Within r²SCAN+rVV10 with HSE06 band edges, a S$_{Mo}$ center in MoSeS (P$\bar{3}$m1, No. 164) (remark: further charges may be stable) is found to have a N$_{unpaired}$ (q = 0) of 0.00, a N$_{unpaired}$ (q = -1) of 1 and a N$_{unpaired}$ (q = -2) of 0.00.

Within r²SCAN, TiNb3C4 (R-3m) is found to have a V/N of 11.0 Å³/atom.

Within r²SCAN, Mo2Pd4Pt3 (P-1) is found to have a D(E$_F$) with spin-orbit interaction of 0.72 per eV per atom.

Within r²SCAN+U+rVV10, Mn7Sb10O18Br8 (P-1) is found to have a mean atoms-in-molecules (AIM) charge on Mn of 1.49 e, a mean atoms-in-molecules (AIM) charge on Sb of 1.92 e, a mean atoms-in-molecules (AIM) charge on O of -1.33 e and a mean atoms-in-molecules (AIM) charge on Br of -0.71 e.

Within r²SCAN+rVV10, InTl$_3$Na$_2$Br$_6$ (C2/m, No. 12) is found to have an average QTAIM atomic volume of Na of 10.0 Å^3, an average QTAIM atomic volume of Tl of 32.5 Å^3, an average QTAIM atomic volume of In of 30.2 Å^3 and an average QTAIM atomic volume of Br of 39.8 Å^3.

TmOI (P4/nmm, No. 129) (temperature: 600 K) was studied in r²SCAN+rVV10, where its 50% thermal conductivity accumulation frequency equals 62 cm-1 and its 90% thermal conductivity accumulation frequency equals 435 cm-1.

Cu4FeGe2S7 (C2) was studied in Meep, on r²SCAN with the gap of HSE06, where its wire-grid polarisation extinction ratio for 248 nm light equals 29.8 dB and its pass-axis transmittance of the wire grid at 248 nm equals 45 %.

Within r²SCAN, PtY$_4$Se$_2$S (P2/m, No. 10) is found to have an average interband ε₂ between 800 and 2500 nm of 20.

Within r²SCAN, Bi$_2$PrO$_4$I (P4/mmm, No. 123) (temperature: 600 K) is found to have a lattice thermal conductivity along the a axis within a single 100 nm grain of 2.8 W/(m·K), a grain-interior phonon thermal conductivity parallel to b at 100 nm grain size of 2.8 W/(m·K) and a single-grain lattice thermal conductivity κ$_l$ (c axis, 100 nm grain) of 0.53 W/(m·K).

Na$_2$KSbI$_6$ (R3, No. 146) was studied in r²SCAN+rVV10, where its mean atoms-in-molecules (AIM) charge on K equals 0.83 e, its mean atoms-in-molecules (AIM) charge on Na equals 0.86 e, its mean atoms-in-molecules (AIM) charge on Sb equals 1.10 e and its mean atoms-in-molecules (AIM) charge on I equals -0.61 e.

IrSr$_2$Si$_3$ (Fmmm, No. 69) was studied in r²SCAN, where its ε′(633 nm) equals -1.2 and its imaginary relative permittivity (2nk) at 633 nm equals 7.9.

C$_{10}$H$_{15}$ClN$_4$O$_2$S (P$\bar{1}$, No. 2) was studied in r²SCAN+rVV10, where its pressure derivative of the band gap equals -73.2 meV/GPa, its calculated dE_g/d ln V equals 0.91 eV, its calculated change in the smallest direct energy gap per unit volumetric strain equals 0.81 eV and its hydrostatic bulk modulus equals 12.4 GPa.

Within r²SCAN, the AuLi$_2$Ge (100) surface (F$\bar{4}$3m, No. 216) (top layer LiGe, then LiAu and, on the other side, top layer LiAu, then LiGe) is found to have a mean surface excess energy per unit area of 0.98 J/m^2 and a mean direction-averaged surface stress (tensile positive) of 0.6 N/m.

Within r²SCAN, Zr2GaSb3 (P-4m2) is found to have a bare plasma frequency ω$_{pl}$ of 3.88 eV, a root-mean-square Fermi velocity of 6.34 ×10⁵ m/s, a ρ$_{0λ}$ product of 22.6 ×10⁻¹⁶ Ω m², a minimum unscreened plasma frequency of 1.69 eV, a ħω_p (max) of 4.59 eV and a best-axis ρλ of 16.2 ×10⁻¹⁶ Ω m².

CrSb$_2$S$_4$Br (C2/m, No. 12) was studied in r²SCAN+rVV10, where its E$_{form}$ equals -0.61 eV per atom.

The (001) surface of Nb3Al2C (P4132) (7.1 Å film) was studied in DFT-LDA (remark: doubtful: it includes the strain energy of another functional's geometry), where its surface energy equals 2.90 J/m^2.

Within mBJ, Sc$_3$LaO$_6$ (Imm2, No. 44) ((010)-plane biaxial strain: +1%, cell clamped out of plane) (remark: doubtful) is found to have a CBM effective mass of 7.27 m0.

C$_{20}$H$_{24}$Cl$_4$N$_2$O$_4$Pd (P$\bar{1}$, No. 2) was studied in r²SCAN+rVV10 shifted to the HSE06 gap, where its long-wavelength index of refraction equals 1.86, its optical permittivity ε$_{opt}$ equals 3.46, its index of refraction at 589 nm equals 1.94, its Δn (long-wavelength limit) equals 0.416, its optical birefringence at 589 nm equals 0.488 and its Abbe number equals 13.

InCrBi$_2$O$_6$ (R3, No. 146) was studied in SevenNet-l3i5 (machine-learned potential) (remark: without LO-TO splitting), where its highest-frequency Γ mode without LO–TO splitting equals 599 cm-1.

NiZnO$_2$ (Pmmm, No. 47) was studied in AM05 (remark: doubtful: it includes the strain energy of another functional's geometry), where its E$_{form}$ equals -0.96 eV per atom.

SnPb (R$\bar{3}$m, No. 166) (uniaxial [1$\bar{1}$00] strain of -3%) was studied in PET-OMat-S (machine-learned potential), where its lowest optical phonon frequency at Γ (imaginary shown as negative) equals 13.57 cm-1.

Within r²SCAN shifted to the HSE06 gap + spin-orbit coupling, Bi3GaSe6 (Cmc21) is found to have a long-wavelength index of refraction of 4.05, an optical permittivity ε$_{opt}$ of 16.4, an index of refraction at 589 nm of 4.40, a Δn (long-wavelength limit) of 0.238, an optical birefringence at 589 nm of 0.168 and a photon energy at which the direct absorption coefficient reaches 1 μm⁻¹ of 1.22 eV.

Within r²SCAN, the CoSi$_2$/GaSb(001) interface is found to have an interfacial energy γ of 1.53 J/m^2.

Within r²SCAN+U+rVV10, CsYCoCl6 (C2) is found to have an energy separation between the spin-up and spin-down valence band maxima of 0.07 eV and a conduction band edge splitting ΔE$_c$ between spin channels of 1.60 eV.